First-principles data

Calculations on ZrGa2Si (P4/mmm) with DFT-PBEsol yield a second-order elastic constant C33 of 113.9 GPa, a second-order elastic constant C44 of 42.58 GPa, an orientationally averaged unscreened plasma frequency of 6.567 eV, an in-plane Drude plasma frequency of 6.943 eV, an intraband plasma frequency ω_p (E ∥ c) of 5.743 eV and a direction-averaged resistivity scaling figure of merit (ρ_0λ) of 9.178 10⁻¹⁶ Ω m².

With DFT-r2SCAN, we obtain for Rh2SnBi (Pmc2_1) a bare Drude plasma energy of 3.43 eV, a smallest eigenvalue of the unscreened plasma frequency tensor of 2.50 eV, a lowest volume plasmon energy E_p of 15.87 eV, an α_s (opaque sample) of 45 %, a T_vis of a 10 nm film of 24 % and a width of the hyperbolic frequency range of 0.00 eV.

Calculations on Y11In6Si4 (I4/mmm) with DFT-r2SCAN yield a mean net atomic charge of Y from Bader analysis of 1.55 e, a mean net atomic charge of In from Bader analysis of -1.36 e and a mean net atomic charge of Si from Bader analysis of -2.23 e.

With r2SCAN+rVV10, we obtain for Hg2PaBr4 (C2/m) a conduction-band effective mass of 20.00 m_0.

Calculations on Sr2Ga7Sn (P-4m2) with DFT-r2SCAN yield a compression modulus of 55 GPa.

Calculations on SnSiSe3 (P2_1/m) with rev-vdW-DF2 yield a formation enthalpy of -0.39 eV atom⁻¹.

With DFT (LDA), we obtain for Sn_Ge (next to 3 S) in Ge5SSe3Te (R3m) (1 in 20) an energy of substitution of -0.30 eV.

With PET-MAD-S 1.6 (machine-learned potential), we obtain for BaMgBiF (P4/nmm) (-2% biaxial strain in the (001) plane) an E_strain of 4.418 meV atom⁻¹ and an average in-plane stress (tensile positive) of -1.351 GPa.

Calculations on CuMgPtO4 (Imma) with DFT-r2SCAN yield a pressure derivative of the highest mode frequency of 5.1 cm-1/GPa, a mode gamma of the highest-energy phonon of 1.20, a minimum of −∂ln ω_i/∂ln V over modes with ω_i ≥ 50 cm-1 of -0.8 and a bulk modulus of elasticity of 146 GPa.

With r2SCAN, against HSE06's band edges, we obtain for N_i in Bi2Mo3O12 (P2_1/c) a donor ionization energy of 1.83 eV, an acceptor level above the VBM of 2.29 eV and a deepest defect level measured from the nearest band edge of 1.83 eV.

Calculations on Au3GaAl2 (P21/m) with DFT-r2SCAN yield an elastic constant C44 of 35.9 GPa, an elastic constant C55 of 51.5 GPa, an elastic constant C66 of 72.2 GPa, an elastic constant C15 of 8.6 GPa, an elastic constant C25 of -0.6 GPa and an elastic constant C35 of 13.3 GPa.

Calculations on a neutral Sn-on-Y antisite in Y4Sn3 (I-43d) (28-atom cell, Y-rich) with r2SCAN+SOC (remark: doubtful: it includes the strain energy of another functional's geometry) yield a defect formation energy of 4.36 eV.